With PBEsol with the coupling to phonons, we obtain for Nb5MoB12 [P6/mmm] a Sommerfeld coefficient γ of 32.75 mJ/(mol K²).
With PBEsol with the coupling to phonons, we obtain for BaPd₃Ge [No. 74] a Sommerfeld coefficient γ of 6.46 mJ/(mol K²).